r2SCAN+rVV10 gives GaLa4NTe (Cmcm) a conventional cell volume of 792.1 Å³ and a number of atoms in the cell of 28.
rev-vdW-DF2 predicts that TiSn3TeSe7 (Cm) has a unit-cell volume (Z = 2) of 620.7 Å³.
DFT (r2SCAN) predicts that CsCl-type RuZr has a conventional cell volume of 34.62 Å³ and a number of formula units Z of 1.
DFT (r2SCAN) gives Co4Th7Ge2Si7 (Cmmm) a cell volume V of 859.6 Å³ and a number of formula units Z of 2.
DFT (PBEsol) predicts that ZrSi2N4 (Cc) has a cell volume V of 300.0 Å³, a number of atoms in the cell of 28 and a volume per atom of 10.72 Å³.
DFT (r2SCAN) predicts that Li3BrICl (Cc) has a conventional cell volume (Z = 4) of 618.4 Å³.
DFT (PBE) gives Gd2O2Te (I4/mmm) a unit cell volume of 200.8 Å³ and a number of atoms in the cell of 10.
MACE-MPA-0 (machine-learned potential) gives AlIn2PSb2 (Imm2) a unit cell volume (12 atoms) of 361.8 Å³.
HSE06+D3 predicts that tetradymite-type Bi2TeSe2 has a cell volume V (hexagonal axes, 15 atoms) of 433.9 Å³ and a volume per atom of 28.93 Å³.
SevenNet-0 (machine-learned potential) predicts that GeBiSbSe4 (I-4m2) has a unit-cell volume (14 atoms) of 388.4 Å³.
GFN1-xTB (tight binding) predicts that 3R-MoSSe (R3m) (remark: doubtful: it relaxed to a cell whose proportions differ from the given one's by over 8%) has a cell volume (hexagonal axes, 9 atoms) of 169.2 Å³ and a volume per atom of 18.80 Å³.
hybrid DFT (HSE06) predicts that NbKS3 (Pm-3m) has a unit cell volume of 112.8 Å³ and a number of atoms in the cell of 5.
r2SCAN+rVV10 gives C6H17BClN (P2_1) a unit cell volume (52 atoms) of 404.6 Å³.
vdW-DF3-opt2 predicts that Ni3P (I-4) has a unit-cell volume (32 atoms) of 345.9 Å³.
DFT (PBEsol) gives TiNi3Zn2 (P4/mmm) a volume of the unit cell (6 atoms) of 71.77 Å³.
MS1 predicts that In2GaBAs4 (I-42m) has a volume of the unit cell of 367.1 Å³ and a number of formula units Z of 2.
PET-OMat-S (machine-learned potential) gives ZnFeRuY2 (Imm2) a volume of the unit cell of 193.0 Å³ and a number of atoms in the cell of 10.
GFN1-xTB (tight binding) gives SnSi3Ge4 (Amm2) a unit cell volume of 386.1 Å³ and a number of formula units Z of 2.
PET-OMAD-S (machine-learned potential) gives TaPb2YO6 (Amm2) a unit cell volume of 306.3 Å³ and a number of formula units Z of 2.
DFT (r2SCAN) gives KB4N4Cl (P3m1) a cell volume V of 155.8 Å³, a number of atoms in the cell of 10 and a volume per atom of 15.58 Å³.
hybrid DFT (HSE06) predicts that Pb4ZrTi3O12 (I4mm) has a volume of the unit cell (40 atoms) of 552.8 Å³.
HSEsol predicts that AlScO3 perovskite (Pnma) has a volume of the conventional unit cell of 181.4 Å³ and a number of atoms in the cell of 20.
CHGNet 0.3.0 (machine-learned potential) gives dhcp Au a cell volume (4 atoms) of 72.58 Å³ and a volume per atom of 18.14 Å³.
DFT (PBEsol) gives GaP a unit cell volume (8 atoms) of 160.5 Å³ and a volume per atom of 20.07 Å³.